BaPbTi2O6 in Amm2, at 5 GPa by DFT (PBEsol) → largest Ti–ligand distance in the first coordination shell 2.061 Å, (V − V$_0$)/V$_0$ -3.536 %